β-Ag2Te [P21/c]
functional: r2SCAN meta-GGA
states at Fermi level with spin-orbit coupling: 0.017 per eV per atom

Sr3RhBi [C2/m]
functional: r2SCAN+rVV10
field gradient Vzz (Rh): 3.01 ×10²¹ V/m²
field gradient's asymmetry (Rh): 0.91
field gradient Vzz (Bi): 16.2 ×10²¹ V/m²
field gradient's asymmetry (Bi): 0.56
quadrupole coupling size (Bi): 165 MHz
highest NQR line (Bi): 26.8 MHz

La4RhPtAu2 [P2/m]
functional: r2SCAN meta-GGA
elastic constant (C44): 32.1 GPa
elastic constant (C55): 31.8 GPa
elastic constant (C66): 25.3 GPa
elastic constant (C15): -10.6 GPa
elastic constant (C25): 11.1 GPa
elastic constant (C35): -0.1 GPa

CdHg4Se2Te3 [R3m]
functional: PBE0
calculated smallest direct gap: 0.417 eV

Sn3S5Se [P31m], (0001) plane strained biaxially by +0.75%
functional: rVV10
lowest optical phonon at the zone centre (negative if imaginary): 61.13 cm⁻¹

Ge2As2Se5 [P-3m1], holes in the valence band
functional: r2SCAN + spin-orbit coupling
remark: The undoped crystal's own electrons and holes change the coefficient by 10 μV/K or more up to 10¹⁹ per cm³ at 600 K and up to 10¹⁹ at 900 K, and the second set's often at heavier doping and lower temperature too. Those values hang on the gap, and on giving electrons and holes the same relaxation time. r2SCAN usually makes a gap too narrow. HSE06 gives these bands a gap of 0.70 eV
Seebeck coefficient at 300 K (doping 1e+18 per cm³): 556 μV/K
Seebeck coefficient at 300 K (doping 1e+19 per cm³): 360 μV/K
Seebeck coefficient at 300 K (doping 1e+20 per cm³): 182 μV/K
Seebeck coefficient at 300 K (doping 1e+21 per cm³): 58 μV/K

Rb3Dy3HfSe8 [R-3m]
functional: r2SCAN+rVV10
mean electron mass: 0.61 m_e

Ca2Rh5Ga2Sb [P4/mbm]
functional: r2SCAN meta-GGA
states at the Fermi level per eV per atom of its element (Ca 3d): 0.13
states at the Fermi level per eV per atom of its element (Rh 4d): 0.45
states at the Fermi level per eV per atom of its element (Ga 4s): 0.021
states at the Fermi level per eV per atom of its element (Ga 4p): 0.23
states at the Fermi level per eV per atom of its element (Sb 5s): 0.059
states at the Fermi level per eV per atom of its element (Sb 5p): 0.28

rutile titanium(IV) oxide, Br hopping between interstitial positions, 1+ charge state
functional: RPA+ on r2SCAN's orbitals
remark: this method missed its lab check
migration barrier (in all three dimensions): 0.88 eV

FeCuSn4 [I4/mcm]
functional: r2SCAN meta-GGA
log moment slope with log volume: 1.79
hydrostatic bulk modulus: 71.5 GPa

VMnCo4Ga2 [R-3m]
functional: r2SCAN meta-GGA
elastic constant (C11): 346 GPa
elastic constant (C12): 125 GPa
elastic constant (C13): 91.2 GPa
elastic constant (C33): 395 GPa
elastic constant (C44): 91.5 GPa
elastic constant (C14): -38.1 GPa

BaPtAgIn [R3m]
functional: r2SCAN meta-GGA
mean Bader charge (Ba): 1.30 e
mean Bader charge (Pt): -1.23 e
mean Bader charge (Ag): -0.41 e
mean Bader charge (In): 0.34 e

Li2CaThTe4 [P2/m]
functional: r2SCAN+rVV10
energy of formation: -1.44 eV/atom

Ca4ZnO5 [I4]
functional: r2SCAN meta-GGA
elastic constant (C16): 13.0 GPa

BaLaAgS3 [Cmcm], ε_[001] = -3%, uniaxial
functional: DD-RSH-CAM
calculated band gap: 3.20 eV

glassy Ge35Sb14Se29Te22
functional: r2SCAN+rVV10
remark: a learned potential made the glass; its conductivities tend to be high
Cahill-Pohl minimum thermal conductivity at 300 K: 0.32 W/(m K)
Cahill-Pohl minimum thermal conductivity at high temperature: 0.32 W/(m K)
longitudinal speed of sound: 2.61 km/s
transverse speed of sound: 1.44 km/s